Simulation summary

compound  space group  method  remark  result
rhombohedral silver indium sulfide (AgInS<sub>2</sub>)  #166  r²SCAN+rVV10  -  unit cell volume (hexagonal axes) 235.8 Å³; number of atoms in the cell 12; volume per atom 19.65 Å³
triclinic Ba<sub>2</sub>Sn<sub>2</sub>TeS<sub>3</sub>  #1  DFT-r2SCAN  -  cell volume 245.8 Å³; number of formula units Z 1
tetragonal SrBaAs  #139  PET-OMat-S (machine-learned potential)  -  cell volume 428.8 Å³; number of atoms in the cell 12
TiTaCo6  P4/mmm  DFT-PBE  -  cell volume V (8 atoms) 95.01 Å³; volume per atom 11.88 Å³
tetragonal Mg<sub>2</sub>TeSe  #122  HSE06+D3  -  unit-cell volume 454.2 Å³; number of formula units Z 4
monoclinic C<sub>14</sub>H<sub>11</sub>Cl<sub>2</sub>N  #4  r²SCAN+rVV10  -  unit cell volume (Z = 2) 578.5 Å³; volume per atom 10.33 Å³
MnFe3Pt12  Im-3m  DFT-r2SCAN  not the ground state  cell volume (32 atoms) 472.7 Å³
tetragonal TiVGe  #129  DFT-r2SCAN  -  volume of the unit cell (Z = 2) 89.71 Å³
LaNi  P63/mmc  BEEF-vdW  -  cell volume V 96.10 Å³; number of atoms in the cell 4
BN  F-43m  DFT-PBEsol  -  unit cell volume (Z = 4) 46.96 Å³
rhombohedral Ag<sub>4</sub>TaSb<sub>3</sub>O<sub>12</sub>  #160  DFT-r2SCAN  -  unit cell volume (hexagonal axes, 60 atoms) 825.0 Å³; volume per atom 13.75 Å³
CsCl-type nickel monoaluminide  -  PET-MAD-S 1.6 (machine-learned potential)  -  volume of the conventional unit cell (Z = 1) 23.47 Å³
rhombohedral terbium(III) oxide (Tb<sub>2</sub>O<sub>3</sub>)  #167  DFT-r2SCAN  -  conventional cell volume (hexagonal axes, 30 atoms) 443.7 Å³; volume per atom 14.79 Å³
orthorhombic TaW<sub>2</sub>SnS<sub>8</sub>  #25  PBE+D3(BJ)  -  cell volume 228.7 Å³; number of atoms in the cell 12
Na3Tl3HgBr8  R-3m  r²SCAN+rVV10  -  conventional cell volume (hexagonal axes) 1433 Å³; number of atoms in the cell 45
SnTe  P63/mmc  DFT-PBEsol  -  volume of the conventional unit cell (Z = 2) 126.0 Å³